DFT results

Compound  Space group  Functional  Remark  Result
AlBN₂  P-6m2, No. 187  rev-vdW-DF2  -  unit-cell volume 45.46 Å³; number of formula units Z 1
Ni₂GaGe₂  Pmmn, No. 59  GGA-PBEsol  -  volume of the conventional unit cell 138.6 Å³; number of atoms in the cell 10
Ca₂S₃O₃  C2, No. 5  LDA  -  conventional cell volume (16 atoms) 261.4 Å³
Ti3SnC2  R3m  r²SCAN  -  unit cell volume (hexagonal axes) 239.0 Å³; number of atoms in the cell 18; volume per atom 13.28 Å³
dhcp Fe  P63/mmc  GGA-PBEsol  doubtful  unit cell volume (4 atoms) 39.99 Å³
ordered InP₀.₅As₀.₅  P-3m1, No. 164  PET-OMat-S (machine-learned potential)  -  cell volume V 366.0 Å³; number of atoms in the cell 16
VSi₂  Fddd, No. 70  PET-MAD-S 1.6 (machine-learned potential)  -  cell volume 297.0 Å³; number of atoms in the cell 24
RhCoAl₂  Pm-3m, No. 221  PET-OMat-S (machine-learned potential)  -  unit-cell volume 201.5 Å³; number of formula units Z 4